Computed values

compound & space group & case & theory & remark & result \\
\hline
Hg(NO3)(OH) & P21/c, no. 14 & F atom occupying an O lattice site, defect on 4e at 0.11, 0.63, 0.9, at the chemical potentials of the phases the host would decompose to & r²SCAN+rVV10 with HSE06 band edges & - & energy of formation for net charge +1 with the electron chemical potential at the VBM -0.76 eV; energy of formation for net charge -1 with the electron chemical potential at the VBM 4.03 eV \\
YF3 & P-3c1, no. 165 & Ca atom occupying an Y lattice site, in the growth environment that most promotes this defect & r²SCAN with HSE06 band edges & further charges may be stable & energy of formation for net charge 0 with the electron chemical potential at the VBM 1.00 eV; energy of formation for net charge -1 with the electron chemical potential at the VBM 3.07 eV \\